Calculated properties

| Crystal | Symmetry | Method | Remark | Magnetic moment [μB per formula unit] |
|---|---|---|---|---|
| lithium tungstate | #227 | r2SCAN+U | - | 0.00 |
| Ti15S28 | P312 | r2SCAN+rVV10 | - | 0.00 |
| strontium thioaluminate | #66 | r²SCAN | - | 0.00 |
| AlY2LuO6 | #14 | r²SCAN | - | 0.00 |
| UAgLiCl6 | #163 | r2SCAN+U | - | 2.00 |
| Ti4Te5 | C2/m | r2SCAN+rVV10 | the magnetic order is undecided | 0.00 |
| Cs3AuF4 | Pm-3m | r²SCAN | - | 0.00 |
| AlAg2NaF6 | #148 | r²SCAN | - | 0.00 |
| Rh3In6Sn | R-3m | r²SCAN | - | 0.00 |
| PuZnRbF6 | #74 | r2SCAN+U | - | 5.00 |
| Mo3Co | #166 | r²SCAN | not the ground state | 0.00 |
| Fe8WHf3 | #156 | GGA-PBE | another spin order may be lower | 11.48 |
| CsK2 | Fd-3m | r2SCAN+rVV10 | - | 0.00 |
| VHf2Se4Te2 | #156 | rVV10 | another spin order may be lower | 1.21 |
| SnNa2TeO6 | #146 | r²SCAN | - | 0.00 |
| MnTiVS4 | Cm | GGA-PBEsol | other calculations of this phase find no net moment | 2.45 |
| HgTeF6 | #146 | r2SCAN+D4 | - | 0.00 |
| SnBrF | #62 | vdW-DF-cx | - | 0.00 |
| BiIn3Ti12 | #47 | r²SCAN | - | 13.54 |
| Ni2SrO6 | #162 | rSCAN | another spin order may be lower | 2.00 |
| Al2Cu4VMg | #123 | r²SCAN | - | 0.00 |
| Ni5Li2O9 | #1 | r²SCAN | the magnetic order is undecided | 0.00 |
| CrNb2Ta3C6 | #156 | GGA-PBEsol | another spin order may be lower | 1.59 |
| Sr3BVO7 | #186 | r²SCAN | - | 0.00 |